First-principles data

Q: What does HSE give for SrAg₂S₂ (space group I4/mmm)?
A: The unit cell volume is 215.1 Å³ and the number of atoms in the cell is 10.